{"formula": "AlMn2CrC", "sg": "P4/mmm, No. 123", "xc": "r2SCAN", "CIE L*": 73, "a*": 2, "CIELAB b* (+ yellow, − blue)": 3, "CIELAB chroma C*": 3}
{"formula": "C2H12F6N6Ti", "sg": "C2/m, No. 12", "case": "+2.4% biaxial strain in the (001) plane", "xc": "HSE06+D3", "length of lattice vector a [Å]": 13.14, "lattice parameter b [Å]": 7.515, "unit-cell edge length c [Å]": 5.967, "ρ_calc [g/cm^3]": 1.771, "mean nearest-neighbour distance [Å]": 1.258, "distance from titanium to the closest atom in its first coordination shell [Å]": 1.874}
{"formula": "wurtzite gallium monophosphide", "case": "+3.38% shear strain between [1-100] and [11-20]", "xc": "LDA", "harmonic mean of the directional hole effective masses [m0]": 0.239, "measured": "unstrained GaP (F-43m): hole mass = 0.6 m_e (weighted average)"}
{"formula": "InFe2Th2", "sg": "Cmmm, No. 65", "xc": "r2SCAN", "NN Fe–Fe separation [Å]": 2.43, "Fe–In nearest-neighbor distance [Å]": 2.93, "Th–Fe nearest-neighbor distance [Å]": 2.98}